DFT results

Formula  Space group  Method  Result
Mg₂CdZnO₄  P-4m2  TM  unit-cell volume 103.4 Å³; number of formula units Z 1; volume per atom 12.93 Å³
CsCl-type CsAu  Pm-3m  PBE+D3(BJ)  unit-cell volume 75.92 Å³; number of atoms in the cell 2
TaTiC₂  P-4m2  GGA-PBE  unit-cell volume (4 atoms) 54.74 Å³; volume per atom 13.68 Å³
Sc3Ni3AlSi2  P-62m  r²SCAN  unit-cell volume 135.2 Å³; number of formula units Z 1; volume per atom 15.02 Å³
ScNiAl  Pnma  r²SCAN  unit-cell volume 189.1 Å³; number of atoms in the cell 12
Ga₂(NH₂)F₅  C2  r2SCAN+rVV10  unit-cell volume (Z = 2) 192.0 Å³
Hf2SiGe  Pmmm  r²SCAN  unit-cell volume 72.49 Å³; number of formula units Z 1
HgTi₂N₂Cl₄  C2/c  r2SCAN+rVV10  unit-cell volume (Z = 4) 738.0 Å³
K3ScCl6  Fm-3m  GGA-PBEsol  unit-cell volume 1220 Å³; number of atoms in the cell 40; volume per atom 30.49 Å³
TiNiPdCu  I-4m2  r²SCAN  unit-cell volume 103.6 Å³; number of atoms in the cell 8
Rb₄Au₇Tl₂  R-3m  r²SCAN  unit-cell volume (hexagonal axes) 1234 Å³; number of formula units Z 3
YRh₆Ge₃Si  P-6m2  r²SCAN  unit-cell volume (Z = 1) 165.9 Å³; volume per atom 15.08 Å³
Hf₃Ta₄TiSi₄  Amm2  GGA-PBEsol  unit-cell volume (24 atoms) 395.9 Å³
Nb2GaC MAX phase  P63/mmc  r²SCAN  unit-cell volume (Z = 2) 115.5 Å³; volume per atom 14.44 Å³
Ge9Si7  P3m1  GGA-PBE  unit-cell volume 354.3 Å³; number of formula units Z 1
rhombohedral LAO  -  HSE  unit-cell volume (hexagonal axes, 30 atoms) 325.2 Å³